With r²SCAN, we obtain for Ag<sub>2</sub>Se (space group Cmcm, No. 63) a ρλ along the worst axis of 314 ×10⁻¹⁶ Ω m².
Calculations on Sr2HfNiO6 (space group P4/mmm) (P4/mmm order with 33% unlike pairs) with r²SCAN (remark: doubtful) yield a net magnetization of 0.00 μ_B/atom.
Calculations on the (001) CoCu<sub>3</sub>Sn<sub>6</sub> surface (space group P2<sub>1</sub>/c, No. 14) (d<sub>slab</sub> = 9.1 Å) with GGA-PBEsol yield an electronic density of states near the Fermi level (within about 0.2 eV) of 0.436 states/eV per atom.
Calculations on NbMoN<sub>2</sub> (space group Pnnm, No. 58) with HSE yield a calculated band gap of 0.00 eV.
Calculations on anatase-type SnO<sub>2</sub> with SCAN+rVV10 yield an E − E(Pnma) of -62.60 meV/atom.
Calculations on Na<sub>2</sub>ZnGe<sub>2</sub>Se<sub>6</sub> (space group I4/mcm, No. 140) (at T = 300 K) with r2SCAN+rVV10 yield a median speed of heat-carrying phonons along the lowest-κ direction of 1.3 km s⁻¹ and a median relaxation time τ of the heat carriers in the most thermally resistive direction of 11 ps.
With r²SCAN, we obtain for Nb2MnRh3 (space group Cmmm) an EFG tensor eigenvalue V<sub>zz</sub> for Nb of 1.40 ×10²¹ V/m², an asymmetry parameter η of the Nb EFG tensor of 0.09, an absolute value of the nuclear quadrupole coupling constant of niobium of 10.9 MHz, a max. NQR freq. (Nb) of 1.81 MHz, an EFG tensor eigenvalue V<sub>zz</sub> for Mn of 1.02 ×10²¹ V/m² and an asymmetry parameter η of the Mn EFG tensor of 0.59.
With r²SCAN, we obtain for Sr<sub>2</sub>Cu<sub>2</sub>In (space group C2/c, No. 15) a Re ε<sub>r</sub> at 633 nm wavelength of -9.0 and an imaginary part of the dielectric constant at a wavelength of 633 nm of 12.
With r2SCAN+rVV10 shifted to the HSE06 gap, we obtain for RbOsBr<sub>6</sub> (space group R-3m, No. 166) a refractive index extrapolated to infinite wavelength of 2.48, an optical permittivity ε<sub>opt</sub> of 6.16, a refractive index at a wavelength of 589 nm of 2.52, a long-wavelength refractive-index anisotropy of 0.072, a birefringence Δn at 589 nm of 0.304 and an E<sub>onset</sub> (direct absorption, α = 1/μm) of 1.55 eV.
Calculations on NbIr<sub>3</sub> (space group Pm-3m, No. 221) (uniaxially strained by +1% along [110]) with LDA yield an electronic density of states near the Fermi level (within about 0.2 eV) of 0.401 states/eV per atom, a Fermi-surface average of v<sub>F</sub> of 6.186 10⁵ m/s, an E(ε) − E(0) of 2.759 meV/atom and an axial stress under uniaxial loading (tensile positive) of 5.866 GPa.
With BEEF-vdW, we obtain for a nitrogen substitutional on sulfur (NS) in MoSTe (space group Pnma, No. 62) (1/8 substitution) (remark: doubtful) a total magnetization of the cell of 0.336 μ_B and a maximum spin magnetic moment on a single atom of 0.064 μ_B.
Calculations on AlInAs<sub>2</sub>(112) [zincblende (110)] with a CuInSe<sub>2</sub>(110) overlayer, fit 2 with r2SCAN+rVV10 yield a separation work of 1.33 J/m2, a minimum interfacial distance of 2.35 Å and an interfacial dipole shift of 0.109 eV.